Calculated properties

We ran r²SCAN+rVV10 on V-terminated VB2(0001) with an Ag(001) overlayer and found that its work of separation is 3.03 J/m2, its work of adhesion (limited to the metal's work of cohesion) is 2.59 J/m2, its Young contact angle θY is 0 deg and its equilibrium interfacial distance d0 is 2.24 angstrom.

When I4mm BaSrTi2O6(100) [perovskite (110)] on R-3m RbLaO2(10-14) is calculated with r²SCAN+rVV10, the work of separation is 0.53 J/m2, the smallest cross-interface atomic separation is 2.57 angstrom and the interfacial dipole is 1.28 eV.

We ran r²SCAN+rVV10 on tetragonal AgAlS2(103) with a tetragonal Cu2ZnGeSe4(103) overlayer and found that its work of separation is 1.51 J/m2, its smallest cross-interface atomic separation is 2.25 angstrom and its interfacial dipole is -0.86 eV.

When hexagonal BN(0001) with a monoclinic Ga2O3(100) overlayer is calculated with r²SCAN+rVV10, the work of separation is 0.379 J/m2, the smallest cross-interface atomic separation is 3.03 angstrom and the interfacial dipole is 0.132 eV.